Calculated properties

## rhombohedral Zr₂Re₃Os (R3̄), (112̄0) face
r²SCAN results
surface formation energy: 2.85 J/m2

## tetragonal PtAg₃Zn₄ (P4/mmm), (110) face, 10.2 Å film
PET-OMat-S (machine-learned potential) results
surface formation energy: 0.96 J/m2